La2Zn4Ga3Ge (P-4m2) was studied in r2SCAN (remark: metallic, and in good metals electrons carry most of the heat), where its compressional wave velocity equals 4.33 km s⁻¹, its transverse sound velocity equals 2.36 km s⁻¹, its average sound velocity equals 2.64 km s⁻¹, its Debye temperature TD equals 291 K and its κ_min equals 0.69 W/(m K). Within r2SCAN, AuHf₄C₂Sb (P6̄m2) (remark: metallic, and in good metals electrons carry most of the heat) is found to have a compressional wave velocity of 4.32 km s⁻¹, a transverse sound velocity of 2.18 km s⁻¹, an average sound velocity of 2.45 km s⁻¹, a Debye temperature TD of 284 K and a κ_min of 0.74 W/(m K).